Computed values

Calculations on BaCu2AlS4 (I222) with r2SCAN yield an energy above hull of 78 meV/atom, a cohesive energy of 4.27 eV/atom, a states at Fermi level of 0.11 per eV per atom, an unenhanced Sommerfeld coefficient of 2.00 mJ/(mol K²) and a density of 3.92 g/cm³.

With r2SCAN, we obtain for VCrRh6 (P-6m2) an energy above hull of 12 meV/atom, a cohesive energy of 5.38 eV/atom, a states at Fermi level of 0.78 per eV per atom, an unenhanced Sommerfeld coefficient of 14.72 mJ/(mol K²) and a density of 11.12 g/cm³.

Calculations on Cu8ZnAl2 (P-1) with r2SCAN yield an energy above hull of 18 meV/atom, a cohesive energy of 3.77 eV/atom, a states at Fermi level of 0.28 per eV per atom, an unenhanced Sommerfeld coefficient of 7.3 mJ/(mol K²) and a density of 7.84 g/cm³.

With r2SCAN, we obtain for NbCoAl5 (P4/mmm) an energy above hull of 93 meV/atom, a cohesive energy of 4.53 eV/atom, a states at Fermi level of 0.43 per eV per atom, an unenhanced Sommerfeld coefficient of 7.07 mJ/(mol K²) and a density of 4.48 g/cm³.

With r2SCAN, we obtain for Ca4IrIn (P-1) an energy above hull of 0.0 meV/atom, a cohesive energy of 3.41 eV/atom, a states at Fermi level of 0.41 per eV per atom, an unenhanced Sommerfeld coefficient of 5.82 mJ/(mol K²), a density of 4.36 g/cm³ and a formation energy with spin-orbit coupling of -0.428 eV/atom.

Calculations on Sc3ZrSn2C2 (P3m1) with r2SCAN yield an energy above hull of 3 meV/atom, a cohesive energy of 5.76 eV/atom, a states at Fermi level of 0.38 per eV per atom, an unenhanced Sommerfeld coefficient of 7.12 mJ/(mol K²), a density of 5.57 g/cm³ and a formation energy with spin-orbit coupling of -0.819 eV/atom.

Calculations on Mn6Ga5Al (Cmmm) with r2SCAN yield an energy above hull of 0.0 meV/atom, a cohesive energy of 3.35 eV/atom, a states at Fermi level of 0.32 per eV per atom, an unenhanced Sommerfeld coefficient of 9.1 mJ/(mol K²) and a density of 6.93 g/cm³.

With r2SCAN, we obtain for HfZn3 (P6_3/mmc) an energy above hull of 8 meV/atom, a cohesive energy of 2.93 eV/atom, a states at Fermi level of 0.45 per eV per atom, an unenhanced Sommerfeld coefficient of 4.20 mJ/(mol K²), a density of 9.94 g/cm³ and a formation energy with spin-orbit coupling of -0.232 eV/atom.

Calculations on Ba2ZnGa5 (Cmcm) with r2SCAN yield an energy above hull of 59 meV/atom, a cohesive energy of 2.91 eV/atom, a states at Fermi level of 0.27 per eV per atom, an unenhanced Sommerfeld coefficient of 5.04 mJ/(mol K²) and a density of 5.63 g/cm³.

With r2SCAN, we obtain for LaYRuCu (F-43m) an energy above hull of 94 meV/atom, a cohesive energy of 4.76 eV/atom, a states at Fermi level of 0.65 per eV per atom, an unenhanced Sommerfeld coefficient of 6.12 mJ/(mol K²) and a density of 7.55 g/cm³.

Calculations on PtTe2 (P6_3mc) with r2SCAN+rVV10 yield an energy above hull of 13 meV/atom, a cohesive energy of 4.12 eV/atom, a states at Fermi level of 0.31 per eV per atom, an unenhanced Sommerfeld coefficient of 2.19 mJ/(mol K²), a density of 9.45 g/cm³ and a formation energy with spin-orbit coupling of -0.389 eV/atom. In experiments on PtTe2 (CdI2 type, P-3m1), the density is 9.8 g/cm³ (single crystal, slightly Pt-deficient, trace S, hydrostatic weighing). In experiments on PtTe2 (P-3m1), the formation enthalpy is -14 kcal/mol (298 K).

With r2SCAN, we obtain for LaRhAl2 (Cmcm) an energy above hull of 0.0 meV/atom, a cohesive energy of 4.98 eV/atom, a states at Fermi level of 0.52 per eV per atom, an unenhanced Sommerfeld coefficient of 4.92 mJ/(mol K²) and a density of 5.94 g/cm³.